First-principles data

BEEF-vdW run on monoclinic Fe4Al13 finished: total spin moment per formula unit = 0.00 μB
r²SCAN run on cubic Ac3Sb2S2 (No. 199) (remark: the magnetic order is undecided) finished: total spin moment = 0.30 μB/formula unit
r²SCAN run on orthorhombic Cu5TeS3 (No. 62) finished: net magnetic moment = 0.00 μB/formula unit
LDA run on orthorhombic FeNi3 (No. 47) finished: net moment = 4.19 μB per formula unit
r2SCAN+rVV10 run on YBi2ScO8 (C2/c) finished: net magnetic moment per formula unit = 0.00 μB
HSE06+D3 run on tetragonal Cd2GeTe4 (No. 82) finished: net moment per formula unit = 0.00 μB
r²SCAN run on cubic Ir3Ga (No. 221) finished: magnetic moment = 0.00 μB per formula unit
HSE run on rhombohedral LiYSe2 (No. 166) finished: net moment per formula unit = 0.00 μB
r²SCAN run on Cu3Si4O12 (Im-3) (remark: another spin order may be lower) finished: net moment = 1.00 μB per formula unit
r2SCAN+rVV10 run on triclinic (C5H9N4)(CH3O3S)·H2O (No. 2) finished: net moment = 0.00 μB per formula unit
r²SCAN run on Co5Ni3 (I-4m2) finished: total magnetic moment = 11.29 μB per formula unit
r²SCAN run on hexagonal Ca3MoN3 (No. 176) finished: magnetic moment per formula unit = 0.92 μB